Simulation summary

DFT-PBEsol run on cubic C3NTi4 in Pm-3m finished: resistivity of a square wire of width 8 nm at 300 K = 24.7 uOhm cm
DFT-PBEsol run on orthorhombic GeLiSnSr in Cmcm finished: resistivity of a square wire of width 8 nm at 300 K = 32.8 uOhm cm